Simulation summary

Ba3Sn8Bi [P3m1] by DFT (r2SCAN) → EFG V_zz (Bi) 47.9 ×10²¹ V/m², asymmetry parameter of the electric field gradient at Bi 0.00, Bi NQCC (absolute value) 489 MHz, highest ν_NQR(Bi) 81.5 MHz
Mg₄Ru [I4/m, No. 87] by DFT (r2SCAN) → EFG V_zz (Mg) 1.42 ×10²¹ V/m², asymmetry parameter of the electric field gradient at Mg 0.47, Mg NQCC (absolute value) 6.81 MHz, highest ν_NQR(Mg) 1.97 MHz, EFG V_zz (Ru) -4.76 ×10²¹ V/m², asymmetry parameter of the electric field gradient at Ru 0.00